First-principles data

| formula | space group | case | method | remark | photon energy at which the absorption coefficient reaches 1 μm⁻¹ [eV] |
|---|---|---|---|---|---|
| Rb2Si4O9 | P63/m | gap: G0W0, wavelength: 193, thickness: 500 | r²SCAN with independent particles and G0W0's gap, where absorption reaches 1 per μm | by direct transitions alone, 1.29 eV above the indirect gap | 9.56 |